Computed values

## NaRhTe2 [P-3m1]
r2SCAN+rVV10 results
cell volume (4 atoms): 98.80 Å³

## ZrAuPb [Pnma]
r2SCAN results
unit cell volume: 263.1 Å³
number of formula units Z: 4

## Li2BaCaP2 [P-3m1]
r2SCAN results
volume of the conventional unit cell: 132.5 Å³
number of atoms in the cell: 6

## Pt3Cu2In [Cmmm, No. 65]
r2SCAN results
unit cell volume (24 atoms): 353.3 Å³

## yttrium iron garnet (Y3Fe5O12)
HSE06 results
conventional cell volume: 1891 Å³
number of atoms in the cell: 160

## ZnS [P3m1]
r2SCAN results
unit-cell volume (Z = 24): 939.3 Å³

## W3Mn [Cmmm, No. 65]
AM05 results
volume of the unit cell: 115.1 Å³
number of atoms in the cell: 8

## Fe2Pd9In [P4/mmm, No. 123]
r2SCAN results
volume of the unit cell (12 atoms): 178.9 Å³